DFT results

At the r2SCAN level, orthorhombic VCrRu (Amm2) shows a nearest neighbours (Cr–Cr) of 2.48 Å and a nearest neighbours (V–Ru) of 2.53 Å.

According to r2SCAN+rVV10, monoclinic Tl2Se5 (C2/m) has a volume of 27.6 Å³/atom.

According to MGGAC, MnCO3 (P2/c) (remark: not the ground state) has a largest spin moment on one atom of 4.614 μB. Experimentally, MnCO3 (calcite, R-3c) has an ordered moment of 5 μB (for Mn).

At the r2SCAN+rVV10 level, RuO2 (101)/FeF2 (101) (remark: this method failed a lab check: work of separation) shows a work of separation of 2.61 J/m².

At the r2SCAN with HSE06 band edges level, the Se_i defect in orthorhombic Ga5P3Se3 (Pmm2) (in the growth limit that most favours this defect) (remark: further charges may be stable) shows a formation energy with Fermi level in mid gap of 2.08 eV.

According to SOGGA, ZrTaGe2Si2 (C2/m) (remark: doubtful: it includes the strain energy of another functional's geometry) has a formation energy of -0.45 eV/atom.

According to r2SCAN, Sr3In2Sn9 (Immm) has a states at the Fermi level per eV per atom of its element (Sr 4d) of 0.30, a states at the Fermi level per eV per atom of its element (In 5s) of 0.099, a states at the Fermi level per eV per atom of its element (In 5p) of 0.23, a states at the Fermi level per eV per atom of its element (Sn 5s) of 0.097 and a states at the Fermi level per eV per atom of its element (Sn 5p) of 0.37.

According to r2SCAN, FePt4CuGa2 (P4/mmm) has a formation energy of -0.47 eV/atom.

According to r2SCAN, a (001)-oriented tetragonal Y2FeGaC surface (P4/mmm) (terminated by Y2C over FeGa and, on the other side, terminated by FeGa over Y2C) has a mean surface energy of 1.69 J/m² and a mean tensile surface stress averaged over directions of 0.8 N/m.

At the r2SCAN level, the (112) surface of Sr2AuGa7 (P4mm) (ending in 2 Ga over Sr2Ga4) shows a work function of 3.87 eV.

According to HSE06, trigonal Ir2Al2Ge (P-3m1) (remark: without LO-TO splitting) has a highest zone-center phonon of 364 cm-1.

According to r2SCAN, monoclinic YNbB3 (P2_1/m) has a states at the Fermi level of 0.24 per eV per atom.

At the SevenNet-l3i5 (machine-learned potential) level, tetragonal NbPdGe (I4mm) (remark: doubtful: it relaxed to a cell whose proportions differ from the given one's by over 8%) shows an elastic constant C44 of 46.64 GPa, a Poisson's ratio (Hill average) of 0.434, a longitudinal speed of sound in a polycrystal of 4.643 km/s, a transverse speed of sound in a polycrystal of 1.581 km/s and an elastic Debye temperature of 211.6 K.

At the r2SCAN level, glassy Si0.744N0.256:H (14 at.% H, 2.447 g/cm3) (remark: a learned potential made the glass) shows a static dielectric constant of 13.961.

According to PBEsol, hexagonal BaNiO3 (P6_3mc) (-3% strain applied along the [11-20] axis) has a calculated smallest direct gap of 1.080 eV.

According to r2SCAN, tetragonal CdBeSe2 (I-42d) has a field gradient Vzz (Se) of 2.25 ×10²¹ V/m² and a field gradient's asymmetry (Se) of 0.74.

According to r2SCAN+U, triclinic YSc7Cr8Te8O48 (P-1) has a shear modulus of 94 GPa and a Young's modulus of 238 GPa.

At the HSE06 level, tetragonal Be(NO3)2·4H2O (I-42d) shows a calculated least direct gap of 5.73 eV and a calculated band gap with spin-orbit coupling of 5.68 eV.

According to PET-OMat-S (machine-learned potential), Pd2AuCu3 (P4/mmm) has a lowest optical phonon at the zone centre (negative if imaginary) of 84.29 cm⁻¹.

According to r2SCAN, trigonal Ho2O2S (P-3m1) (T = 600 K) has a frequency below which heat is carried (50%) of 70 cm-1 and a frequency below which heat is carried (90%) of 153 cm-1.

According to r2SCAN+U, Fr2TlMo3F12 (R-3m) has an electrons per atom (filled shells, Tl 6s) of 1.9, a band centre from the valence band top (filled shells, Tl 6s) of -3.03 eV, an electrons per atom (filled shells, Tl 6p) of 0.4, a band centre from the valence band top (filled shells, Tl 6p) of -4.36 eV, an electrons per atom (filled shells, Mo 4d) of 3.8 and a band centre from the valence band top (filled shells, Mo 4d) of -2.84 eV.

According to WC, monoclinic Hf4PdIn (P2/m) has a volume of 20.2 Å³/atom.

According to r2SCAN, Ba2InO3Br (P4/nmm) has a distance to the next valence band of 0.00 eV.

At the r2SCAN level, SC16 GaAs shows a states at the Fermi level per eV per atom of its element (Ga 4s) of 0.00, a states at the Fermi level per eV per atom of its element (Ga 4p) of 0.001, a states at the Fermi level per eV per atom of its element (As 4s) of 0.00 and a states at the Fermi level per eV per atom of its element (As 4p) of 0.003.